| formula | space group | theory | result |
|---|---|---|---|
| MgAl₂(PO₄)₂(OH)₂·8H₂O | P1̄ | r2SCAN | mean Bader charge (Mg) 1.78 e; mean Bader charge (Al) 2.61 e; mean Bader charge (H) 0.63 e; mean Bader charge (P) 3.89 e; mean Bader charge (O) -1.45 e |
| Ba2CaPt4Sn3 | P-4m2 | r2SCAN | permittivity at 633 nm (ε1) -6.0; permittivity at 633 nm (ε2) 12 |